DFT results

1. Li2RuN (P6/mmm, #191): PBE unit cell volume 43.80 Å³, number of formula units Z 1, volume per atom 10.95 Å³
2. CaPo (Fm-3m): r²SCAN+rVV10 unit cell volume (Z = 4) 274.9 Å³
3. Pd4Te3S5 (R3, #146): MACE-MPA-0 (machine-learned potential) unit cell volume (hexagonal axes, 36 atoms) 734.3 Å³
4. RbMnI3 (Imma, #74): r2SCAN unit cell volume 764.6 Å³, number of atoms in the cell 20, volume per atom 38.23 Å³
5. MgGeAs2 (Pna21, #33): SG4 unit cell volume 392.5 Å³, number of atoms in the cell 16, volume per atom 24.53 Å³
6. ZrTiSi2 (P21/m, #11): PBEsol unit cell volume (8 atoms) 127.8 Å³, volume per atom 15.98 Å³
7. MgAg2ZrSe4 (I-42m, #121): r2SCAN unit cell volume (Z = 2) 438.7 Å³
8. CrP2 (C2/c, #15): r2SCAN unit cell volume (Z = 4) 182.4 Å³
9. ZnIn2ZrN4 (I-4): r2SCAN unit cell volume 233.8 Å³, number of atoms in the cell 16, volume per atom 14.61 Å³
10. Th2PbN (P4/nmm, #129): r2SCAN unit cell volume 206.2 Å³, number of formula units Z 2
11. LuScCF2 (C2/m, #12): PBEsol unit cell volume 257.6 Å³, number of formula units Z 4, volume per atom 12.88 Å³
12. hcp Ni (P63/mmc, #194): PBE unit cell volume (2 atoms) 21.84 Å³